r2SCAN+DMFT at 600 K with a fixed double counting predicts that AcCo2Ni3 in Pmma (double counting: fixed, bands: r2scan, kelvin: 600) has a smaller of the magnetic-ion shares of the valence and conduction band edge states in DMFT, taken as 0 when no gap exists or a wide band sets it of 0.00 %. r2SCAN+DMFT at 600 K with a fixed double counting gives Fe<sub>7</sub>Co in No. 229 (double counting: fixed, bands: r2scan, kelvin: 600) a smaller of the magnetic-ion shares of the valence and conduction band edge states in DMFT, taken as 0 when no gap exists or a wide band sets it of 0.00 %. r2SCAN+DMFT at 600 K predicts that CuV2O6 in P-1 has a smaller of the magnetic-ion shares of the valence and conduction band edge states in DMFT, taken as 0 when no gap exists or a wide band sets it of 21 %. r2SCAN+DMFT at 600 K with a fixed double counting predicts that Ca<sub>2</sub>Fe<sub>3</sub>RuSi<sub>4</sub> in No. 1 (double counting: fixed, bands: r2scan, kelvin: 600) has a smaller of the magnetic-ion shares of the valence and conduction band edge states in DMFT, taken as 0 when no gap exists or a wide band sets it of 0.00 %. r2SCAN+DMFT at 600 K with a fixed double counting gives Mn<sub>2</sub>Co<sub>3</sub>Al in No. 65 a smaller of the magnetic-ion shares of the valence and conduction band edge states in DMFT, taken as 0 when no gap exists or a wide band sets it of 0.00 %. r2SCAN+DMFT at 600 K with a fixed double counting gives RbCr3S5 in C2/m a smaller of the magnetic-ion shares of the valence and conduction band edge states in DMFT, taken as 0 when no gap exists or a wide band sets it of 49 % and an average long-lived magnetic moment of the Cr atoms from DMFT of 3.01 Bohr magnetons. r2SCAN+DMFT at 600 K predicts that Be<sub>2</sub>V(PO<sub>4</sub>)<sub>2</sub> in No. 14 has a smaller of the magnetic-ion shares of the valence and conduction band edge states in DMFT, taken as 0 when no gap exists or a wide band sets it of 77 %. r2SCAN+DMFT at 600 K with a fixed double counting predicts that Nb<sub>5</sub>Ge<sub>3</sub> in No. 140 has a smaller of the magnetic-ion shares of the valence and conduction band edge states in DMFT, taken as 0 when no gap exists or a wide band sets it of 0.00 %. r2SCAN+DMFT at 600 K with a fixed double counting gives ErFeIr in Imma (remark: 4f levels left out; 4f moments left out) a smaller of the magnetic-ion shares of the valence and conduction band edge states in DMFT, taken as 0 when no gap exists or a wide band sets it of 0.00 % and an average long-lived magnetic moment of the Fe atoms from DMFT of 1.65 Bohr magnetons. r2SCAN+DMFT at 600 K with a fixed double counting predicts that ZrNi<sub>4</sub>Sn in No. 216 has a smaller of the magnetic-ion shares of the valence and conduction band edge states in DMFT, taken as 0 when no gap exists or a wide band sets it of 0.00 %. PBEsol+DMFT at 600 K with a fixed double counting gives YMnC in No. 62 (double counting: fixed, bands: pbesol, kelvin: 600) a smaller of the magnetic-ion shares of the valence and conduction band edge states in DMFT, taken as 0 when no gap exists or a wide band sets it of 0.00 %. r2SCAN+DMFT at 600 K with a fixed double counting gives Mn<sub>2</sub>NbGa in No. 225 (double counting: fixed, bands: r2scan, kelvin: 600) a smaller of the magnetic-ion shares of the valence and conduction band edge states in DMFT, taken as 0 when no gap exists or a wide band sets it of 0.00 %. PBEsol+DMFT at 600 K with a fixed double counting gives Co4Ga in I4/m (double counting: fixed, bands: pbesol, kelvin: 600) a smaller of the magnetic-ion shares of the valence and conduction band edge states in DMFT, taken as 0 when no gap exists or a wide band sets it of 0.00 %.